Simulation summary

| Formula | Symmetry | Theory | Calculated difference between the lowest direct and fundamental band gaps (E_dir − E_g) in DD-RSH-CAM [eV] |
|---|---|---|---|
| Al2Si2O7 | C2/c, No. 15 | DD-RSH-CAM | 0.00 |